OFR2 predicts that Zr₃Au₂In (space group P4/mmm, no. 123) has a mean density of states in a window of roughly ±0.2 eV centred on EF of 0.871 states/eV per atom. r2SCAN with spin–orbit coupling gives Na₃CoF₇ (space group Cm, no. 8) an orbital moment μL of Co with magnetisation parallel to [4 0 3̄] of 0.002 Bohr magnetons and a μ_orb of Co (spins ∥ [0.60 0 1]) of 0.047 Bohr magnetons.